{"formula": "Sc₂TeS₂", "sg": "#71", "xc": "r2SCAN+rVV10", "conventional cell volume [Å³]": 248.2, "number of formula units Z": 2}
{"formula": "PdCuSr₂O₄", "sg": "#11", "xc": "r2SCAN meta-GGA", "volume of the conventional unit cell (16 atoms) [Å³]": 235.7}
{"formula": "AlV₃Nb₂", "sg": "#166", "xc": "DFT (PBEsol)", "volume of the unit cell (hexagonal axes) [Å³]": 267.7, "number of atoms in the cell": 18, "volume per atom [Å³]": 14.87}
{"formula": "Zn₃TiZr₂", "sg": "#123", "xc": "r2SCAN meta-GGA", "unit cell volume [Å³]": 103.7, "number of formula units Z": 1}
{"formula": "InBN₂", "sg": "#164", "xc": "rev-vdW-DF2", "unit cell volume [Å³]": 108.6, "number of atoms in the cell": 8}
{"formula": "Hf₂GeSiO₈", "sg": "#119", "xc": "SevenNet-0 (machine-learned potential)", "volume of the unit cell [Å³]": 274.3, "number of formula units Z": 2}
{"formula": "MoV₂O₆", "sg": "#12", "xc": "r2SCAN+U", "conventional cell volume (36 atoms) [Å³]": 374.0}
{"formula": "PdIrNb₂", "sg": "#123", "xc": "MS2", "unit cell volume (4 atoms) [Å³]": 63.06}
{"formula": "LaPdSi", "sg": "I41md", "xc": "rev-vdW-DF2", "volume of the unit cell (12 atoms) [Å³]": 265.8}
{"formula": "ZrAu4Zn3", "sg": "P4/mmm", "xc": "r2SCAN+SOC", "unit cell volume (8 atoms) [Å³]": 133.8, "volume per atom [Å³]": 16.72}
{"formula": "Cu₄AgLa", "sg": "#216", "xc": "DFT (PBEsol)", "volume of the conventional unit cell (24 atoms) [Å³]": 371.2, "volume per atom [Å³]": 15.46}
{"formula": "Cr4ZnAlC2", "sg": "P-6m2", "xc": "r2SCAN meta-GGA", "volume of the unit cell [Å³]": 90.24, "number of atoms in the cell": 8}
{"formula": "RuKS₃", "sg": "#166", "xc": "r2SCAN meta-GGA", "volume of the unit cell (hexagonal axes, Z = 6) [Å³]": 687.5}
{"formula": "Al₂GaBN₄", "sg": "#8", "xc": "PBE+D3(BJ)", "volume of the unit cell (Z = 2) [Å³]": 151.2}
{"formula": "PdCs₂C₂", "sg": "#164", "xc": "PET-OMAD-S (machine-learned potential)", "conventional cell volume [Å³]": 141.1, "number of formula units Z": 1, "volume per atom [Å³]": 28.21}
{"formula": "PbAc₂Se", "sg": "#123", "xc": "r2SCAN+rVV10", "cell volume V [Å³]": 144.6, "number of atoms in the cell": 4}
{"formula": "MoTiP", "sg": "#189", "xc": "r2SCAN meta-GGA", "volume of the unit cell (Z = 3) [Å³]": 128.4, "volume per atom [Å³]": 14.27}
{"formula": "NiMoSi", "sg": "#62", "xc": "r2SCAN+SOC", "cell volume (12 atoms) [Å³]": 150.6, "volume per atom [Å³]": 12.55}
{"formula": "1T-vanadium ditelluride", "sg": "#164", "xc": "DFT (PBEsol)", "conventional cell volume (Z = 1) [Å³]": 71.55}
{"formula": "BiNa₅O₅", "sg": "#12", "xc": "SevenNet-0 (machine-learned potential)", "unit-cell volume [Å³]": 317.6, "number of formula units Z": 2, "volume per atom [Å³]": 14.43}
{"formula": "Ag₈TaZr", "sg": "#12", "xc": "EAM (force field)", "unit cell volume [Å³]": 356.7, "number of atoms in the cell": 20}
{"formula": "In₂BP₂As", "sg": "#119", "xc": "DFT (PBEsol)", "conventional cell volume (12 atoms) [Å³]": 250.0}
{"formula": "bulk Janus 3R-MoSSe", "xc": "PET-MAD-S 1.6+D3(BJ) (machine-learned potential)", "cell volume V (hexagonal axes) [Å³]": 172.4, "number of atoms in the cell": 9}
{"formula": "strontium aluminate (SrAl₂O₄)", "sg": "#4", "xc": "r2SCAN meta-GGA", "unit cell volume [Å³]": 383.6, "number of formula units Z": 4}
{"formula": "cadmium tin phosphide (CdSnP₂)", "sg": "#38", "xc": "r2SCAN meta-GGA", "unit cell volume (Z = 8) [Å³]": 825.4, "volume per atom [Å³]": 25.79}
{"formula": "half-Heusler TiNiGe", "sg": "F-43m", "xc": "DFT-LDA", "cell volume V [Å³]": 169.8, "number of atoms in the cell": 12}
{"formula": "LiBa4MnWTeO12", "sg": "P-3m1", "xc": "r2SCAN+U", "unit cell volume (40 atoms) [Å³]": 563.2, "volume per atom [Å³]": 14.08}
{"formula": "Ba2Ga2O5", "sg": "C2/m", "xc": "PET-OMAD-S (machine-learned potential)", "conventional cell volume (Z = 2) [Å³]": 268.6, "volume per atom [Å³]": 14.92}
{"formula": "Pd₃Ni₃Mo₂W", "sg": "#59", "xc": "r2SCAN meta-GGA", "unit cell volume [Å³]": 243.2, "number of atoms in the cell": 18}
{"formula": "Mg2Zn3STe4", "sg": "R3m", "xc": "MACE-MPA-0+D3(BJ) (machine-learned potential)", "cell volume (hexagonal axes, 30 atoms) [Å³]": 848.2, "volume per atom [Å³]": 28.27}
{"formula": "CaMgAu2", "sg": "P4/mmm", "xc": "DFT (PBEsol)", "remark": "doubtful: it relaxed to a cell whose proportions differ from the given one's by over 8%", "volume of the conventional unit cell [Å³]": 80.25, "number of atoms in the cell": 4}
{"formula": "GaSc₃O", "sg": "#194", "xc": "r2SCAN+D3(BJ)-ATM", "volume of the unit cell [Å³]": 163.7, "number of atoms in the cell": 10}